| Compound | Symmetry | System | observed | Method | Remark | Result |
|---|---|---|---|---|---|---|
| TlSn2SbO8 | Cmmm | - | - | DFT-r2SCAN | - | electron effective mass along [001] 0.17 m_0; effective mass of electrons along the crystallographic b axis 0.19 m_0; electron effective mass m_e* along the a direction 0.20 m_0 |
| Nb3Mo4 | R-3 | - | - | DFT-r2SCAN | - | rigidity modulus 88.6 GPa; Young's modulus 236 GPa; Poisson's ratio 0.33; density 9.51 g/cc; bulk modulus under hydrostatic loading 231 GPa; universal anisotropic index 0.61 |
| LaMgAl11O19 | P63mc | - | - | DFT-HSE06 | - | calculated band gap 6.91 eV |
| Ag2FeGeS4 | I-42m | - | - | DFT-HSE06 | - | calculated band gap 2.17 eV |
| PbBiVO5 | P-1 | - | - | DFT-HSE06 | - | calculated direct band gap 4.06 eV; calculated E_gap with SO coupling 3.82 eV; calculated SOC-corrected minimum direct gap 3.91 eV |
| ScSbTe3 | Pnma | Sb on Te's site, site 4c at 0.29 0.25 0.21 | - | r2SCAN+rVV10 with HSE06 band edges | - | acceptor level (0/-) above E_v 0.17 eV; acceptor level (0/-) below E_c 0.98 eV |
| In4GaAs2P3 | R3m | - | - | PET-OMat-S (machine-learned potential) | without LO-TO splitting | highest-frequency Γ mode without LO–TO splitting 335 cm-1 |
| LaAs2P3 | P21/m | p-type carriers | - | HSE06+SOC | - | highest power factor normalised by the relaxation time at 300 K 8.9 ×10¹⁰ W/(m K² s); highest power factor normalised by the relaxation time at 600 K 20 ×10¹⁰ W/(m K² s); highest power factor normalised by the relaxation time at 900 K 29 ×10¹⁰ W/(m K² s) |
| Al7N2As5 | Cm | Cd at the Al position (Cd_Al) (site 4 of 4), 1 in 14 | - | DFT-r2SCAN | doubtful | total magnetization of the cell 0.256 Bohr magnetons; maximum spin magnetic moment on a single atom 0.044 Bohr magnetons |
| Ti2O3F | Pnnm | - | - | r2SCAN+U | - | calculated direct band gap 0.91 eV |
| TbCo2Si2(101) slab | I4/mmm | terminated by half a layer of Tb, with Co beneath | - | DFT-r2SCAN | - | outward relaxation of surface Tb atoms relative to the slab center -0.20 angstrom |
| MgAg14Ge | Amm2 | - | - | DFT-r2SCAN | - | average partial charge on magnesium by Bader partitioning 1.58 e; average partial charge on silver by Bader partitioning -0.09 e; average partial charge on germanium by Bader partitioning -0.32 e |
| Cu2Sc2SeSTe2 | C2 | - | - | DFT-PBEsol | - | average volume per atom 21.0 Å^3/atom |
| InCrS3 | Cmc21 | - | - | DFT-HSE06 | - | calculated band gap 1.97 eV |
| Nb6AlBi | Pm-3 | on the lattice of Nb6InBi | - | DFT-PBEsol | - | lowest optical phonon frequency at Γ (imaginary shown as negative) 88.64 cm-1 |
| hexagonal La2O3 | P-3m1 | +1.2% shear strain between [0001] and [1-100] | unstrained La2O3 (P-3m1): refractive index 1.89 (at 2000 nm) | HSE06+BSE | doubtful | E_b^exc of the direct-exciton ground state 0.475 eV; n at 589 nm including e–h interaction 2.201 |